## BaOSeZn in No. 63
r2SCAN results
calculated least direct gap slope with log volume: -2.83 eV
hydrostatic bulk modulus: 58.3 GPa

## Al5AuTe8 in No. 111
r²SCAN+rVV10 results
calculated least direct gap slope with log volume: -2.03 eV
hydrostatic bulk modulus: 37.2 GPa

## BiMg2VO6 in Pnma
r2SCAN results
calculated least direct gap slope with log volume: 2.34 eV
hydrostatic bulk modulus: 83.0 GPa

## Mg2O8V3 in No. 186
r²SCAN+U results
calculated least direct gap slope with log volume: -0.66 eV
log moment slope with log volume: 0.26
hydrostatic bulk modulus: 148 GPa